Simulation summary

Crystal; Theory; Energy relative to the unstrained binaries [meV per cation]
O point defect in the Al39Ga8In1N48 host; HSE (32% exact exchange); 16